Simulation summary

Crystal & Symmetry & Case & Method & Remark & Result \\
\hline
hexagonal SrRh$_6$GeAs$_3$ & P$\bar{6}$m2, #187 & - & r2SCAN & - & bulk modulus 180 GPa \\
rhombohedral Ba$_4$PtO$_6$ & R$\bar{3}$c, #167 & - & r2SCAN & - & 11 component of the elastic stiffness tensor in Voigt notation 133 GPa; 12 component of the elastic stiffness tensor in Voigt notation 61.2 GPa; 13 component of the elastic stiffness tensor in Voigt notation 54.2 GPa; 33 component of the elastic stiffness tensor in Voigt notation 174 GPa; 44 component of the elastic stiffness tensor in Voigt notation 36.4 GPa; 14 component of the elastic stiffness tensor in Voigt notation 2.5 GPa \\
monoclinic In$_2$SnBi$_3$ & P2$_1$/m, #11 & - & r2SCAN+rVV10 & - & partial DOS of In 5s states at E$_F$ per eV and In atom 0.12; partial DOS of In 5p states at E$_F$ per eV and In atom 0.26; partial DOS of Sn 5s states at E$_F$ per eV and Sn atom 0.067; partial DOS of Sn 5p states at E$_F$ per eV and Sn atom 0.40; partial DOS of Bi 6s states at E$_F$ per eV and Bi atom 0.041; partial DOS of Bi 6p states at E$_F$ per eV and Bi atom 0.48 \\
monoclinic Cu$_2$HgGeS$_2$Te$_2$ & C2, #5 & biaxially strained by -1% in the (010) plane & r2SCAN & - & lowest zone-center optical phonon frequency (negative if imaginary) 37.88 cm^-1 \\
P63/mcm Nb5N6(10-10) on Pna21 MgSiN2(010) & - & - & r2SCAN+rVV10 with HSE06 band edges & this method failed a lab check: a barrier's change between two metals on one substrate & n-type barrier height 2.64 eV; p-type barrier height 2.95 eV \\
cubic Cu$_3$FeS$_4$ & P$\bar{4}$3m, #215 & - & r2SCAN & - & formation energy from the elements -0.37 eV atom⁻¹ \\
tetragonal NaLiTe & P4/nmm, #129 & - & r2SCAN & - & computed E$_g$ 2.94 eV \\
trigonal Ti$_4$Si$_2$CN & P$\bar{3}$m1, #164 & - & PET-OMat-S (machine-learned potential) & - & lowest zone-center optical phonon frequency (negative if imaginary) 118.3 cm^-1 \\